r2SCAN+rVV10 with HSE06 band edges run on C9H5CrNO4 in P21/c, No. 14, S_O defect, Wyckoff 4e, x = 0.45, y = 0.62, z = 0.05, equilibrated with the competing phases the compound would decompose into (remark: further charges may be stable; Its formation energy is below zero at every Fermi level, so either the crystal takes up this defect in bulk, or a competing phase that would limit it isn't listed) finished: defect formation energy ΔHD,q (q = 0, EF = EV) = -0.33 eV